Computed values

1. Fe3 N1 Pt1 in Pm-3m, No. 221: r²SCAN max. atomic moment 2.66 Bohr magnetons, saturation magnetisation μ_0M_s 1.79 T, absolute value of the spin polarization at EF 71 %, lowest energy among non-FM spin configurations, referenced to FM 92 meV per magnetic atom; vs experiment: saturation moment per atom = 1.55 μB
2. Gd1 I1 in R-3m, No. 166: r2SCAN+rVV10 m(Gd) 7.38 Bohr magnetons
3. SmCoSi in P4/nmm, at 6 GPa: r²SCAN DOS near EF (about ±0.2 eV) 1.494 states/eV per atom, spin polarization near the Fermi level 63.55 %, largest local magnetic moment (spin contribution) 5.435 Bohr magnetons
4. ZrCu5 in F-43m: the RPA on formation and cohesion (on r2SCAN's orbitals) (remark: from hcp Zr) ACFDT-RPA formation energy -0.12 eV/atom
5. Ce3 Cu1 S7 Si1 in P6_3, No. 173, evaluated at temperature T = 600 K: r²SCAN lattice thermal conductivity κL 1.2 W/m·K, isotope-pure lattice thermal conductivity (LTC) 1.2 W/m·K, κ_lat (grain size 100 nm) 0.96 W/m·K, phononic thermal diffusivity 0.67 mm²/s, CV per unit volume 1.82 MJ/(m³ K), anharmonic phonon line width in % of frequency (heat-capacity-weighted average) 4.2
6. Sc4Zn2InGa in R-3m: r²SCAN scandium 3d density of states at the Fermi energy per eV per scandium atom 1.17, zinc 3d density of states at the Fermi energy per eV per zinc atom 0.017, indium 5s density of states at the Fermi energy per eV per indium atom 0.014, indium 5p density of states at the Fermi energy per eV per indium atom 0.073, gallium 4s density of states at the Fermi energy per eV per gallium atom 0.015, gallium 4p density of states at the Fermi energy per eV per gallium atom 0.063
7. O10 S3 Sr1 in P2_1/c, No. 14: r²SCAN closest S–O contact distance 1.43 Å, closest Sr–O contact distance 2.52 Å
8. La2Pt4Ga3Bi in P-4m2: r²SCAN ρ × λ (worst axis) 56.7 ×10⁻¹⁶ Ω m²
9. TlTaO3F2 in Cc: a calculation of effective masses (r2SCAN on HSE06's structure, without spin-orbit coupling) m*_DOS,e 0.73 mₑ, hole density-of-states effective mass 5.05 mₑ, direction-averaged hole mass 3.07 mₑ, smallest vertical gap to the next band up among states near the conduction band edge 2.14 eV, lightest principal electron mass 0.48 mₑ, m*e along the heaviest axis 1.11 mₑ
10. Al1 Ba2 O6 W1 in I4/mmm, No. 139: r2SCAN+U energy above the convex hull 73 meV/atom, mass density 7.67 g cm⁻³
11. ScZr2Ni4Ge4 in Immm: r²SCAN DOS at the Fermi level 0.55 per eV per atom
12. Cu10Zn in C2/m: r²SCAN imaginary part of the interband dielectric function at 3 eV 6.5, imaginary part of the interband dielectric function at 5 eV 7.3
13. Au1 Zn2 in Cmcm, No. 63: r²SCAN gold 5d occupation number per atom 9.8, occupied Au 5d band centre relative to EF -5.27 eV, zinc 3d occupation number per atom 10, occupied Zn 3d band centre relative to EF -7.87 eV
14. In2GeTe in I-42d, temperature: 300: HSE06 τ_4ph⁻¹/τ_tot⁻¹ for heat-carrying phonons at room temperature (HSE06, Boltzmann equation) 19.1 %, phonon mean free path at 50% cumulative lattice thermal conductivity at room temperature (BTE, HSE06) 97.0 nm
15. Rh/diamond (110) contact: r2SCAN with HSE06 band edges (remark: this method failed its lab check) n-type Schottky barrier height 4.18 eV, p-type Schottky barrier height 1.12 eV
16. Al1 Fe1 Mg1 O4 in P4_122, No. 91: r2SCAN+U magnesium electric field gradient (Vzz) -0.50 ×10²¹ V/m², EFG asymmetry (Mg) 0.36, abs(CQ) for Mg 2.41 MHz, Mg NQR frequency ν_NQR (highest line) 0.706 MHz, iron electric field gradient (Vzz) -2.21 ×10²¹ V/m², EFG asymmetry (Fe) 0.98
17. MnAm6Si2S14 in P3: r²SCAN saturation magnetisation μ_0M_s 0.95 T, spin polarization at the Fermi level 100 %
18. Ca1 Ge1 La2 O1 in P4/mmm, No. 123: SevenNet-l3i5 (machine-learned potential) min. optical phonon freq. at Γ (imag. as negative) 19.48 cm^-1
19. Zr2Mn3Ni in P63/mmc, double counting: fixed, bands: pbesol, kelvin: 600: PBEsol+DMFT at 600 K with a fixed double counting, paramagnetic band gap of the paramagnetic state from DMFT 0.0 eV, maximum single-axis long-lived local moment of the paramagnetic phase from DMFT 2.34 Bohr magnetons, largest equal-time local moment along one axis in DMFT 2.95 Bohr magnetons
20. ordered GeSe0.25S0.75 in P-1, No. 2, missing Ge atom (v_Ge), 2i site at (0.24, 0.86, 0.37), under the growth conditions most favorable for the defect: r2SCAN+rVV10 with HSE06 band edges defect formation energy at the valence band maximum (q = +2) 1.74 eV, defect formation energy at the valence band maximum (q = +1) 2.32 eV, defect formation energy at the valence band maximum (q = 0) 1.63 eV, defect formation energy at the valence band maximum (q = -1) 1.72 eV, defect formation energy at the valence band maximum (q = -2) 1.89 eV
21. (0001) H1 P3 Sr5 surface in P6_3/mcm, No. 193: r2SCAN+rVV10 surface energy per unit area 0.73 J/m²
22. (10-14) Al1 Co1 O3 surface in R-3, No. 148, spin-paired calculation: r²SCAN surface energy per unit area 2.46 J/m²
23. InSiO3 in P-31m: r²SCAN density of states effective mass for electrons 0.40 mₑ, conduction-band effective DOS at room temperature 6.4e+18 cm^-3, energy offset of the second conduction band from the first 2.67 eV, effective mass of a hole (m*h) 0.67 mₑ, mh* (DOS) 1.3 mₑ, Nv at room temperature 3.6e+19 cm^-3
24. (001) Cu3 La4 Mo1 O12 surface in P2_1/m, No. 11, O termination above La2MoO5: r²SCAN outward relaxation of surface O atoms relative to the slab center -0.70 Å
25. amorphous Al-B-Si-Ca-O (cation ratio Al:B:Si:Ca = 62:20:11:7): r2SCAN+rVV10 (remark: a learned potential made the glass; this method failed its lab check; its conductivities tend to be low) thermal conductivity (Allen-Feldman, 300 K) 1.11 W/m·K, thermal diffusivity α at room temperature 0.493 mm²/s
26. (100) Ti1 Zn3 Zr2 surface in P4/mmm, No. 123, Zr2Ti termination above 3 Zn: r²SCAN work function 3.91 eV
27. CaAgGe2, (010) film, about 8 Å thick (on the ordered crystal's own axes): HISS DOS near EF (about ±0.2 eV) 0.376 states/eV per atom
28. La1 Po2 Rb1 in R-3m, No. 166: r2SCAN + spin-orbit coupling valence-band spin-splitting energy 0.00 meV, spin-splitting coefficient αVB 0.00 eV Å, spin splitting of the conduction band 0.00 meV, spin-splitting parameter α of the conduction band 0.00 eV Å
29. trizinc diarsenate (Zn3(AsO4)2) in P2_1/c, No. 14, hole carriers: HSE06 + spin-orbit coupling Seebeck coefficient (1e+18 cm⁻³ doping, 300 K) 612 uV/K, Seebeck coefficient (1e+19 cm⁻³ doping, 300 K) 414 uV/K, Seebeck coefficient (1e+20 cm⁻³ doping, 300 K) 223 uV/K, Seebeck coefficient (1e+21 cm⁻³ doping, 300 K) 78 uV/K
30. (11-20) Ac6 Ir1 O12 surface in R-3, No. 148: r²SCAN surface energy per unit area 0.88 J/m²
31. C7H9NO2S in P1, No. 1, at 2 GPa: HSE06+D3 (remark: doubtful) hole effective mass (harmonic mean over directions) 2.246 mₑ
32. Ca1 O8 S2 Sr1 in P-3m1, No. 164: r²SCAN min. optical phonon freq. at Γ (imag. as negative) -48.76 cm^-1